First-principles data

MgP₂ (space group P4₃2₁2, no. 96), silicon substituting for phosphorus, site 8b at 0.2 0.72 0.44 / r²SCAN with HSE06 band edges / FWHM at room temperature of the luminescence from hole capture by a centre of charge -1: 0.27 eV
Sb4O2S2TeSe (space group Cm) / DD-RSH-CAM / theoretical minimum direct energy gap: 1.290 eV